Q: What does HSE06 hybrid DFT give for the (10-11) surface of VFe4AlSi2 in R-3m (ending in Al over Fe, from the bulk band edges)?
A: The VBM depth below vacuum is 3.8 eV.

Q: What does HSE06 hybrid DFT give for juangodoyite Na2CuC2O6(001) in P2_1/c (NaO termination above CO, from the bulk band edges)?
A: The VBM depth below vacuum is 7.0 eV.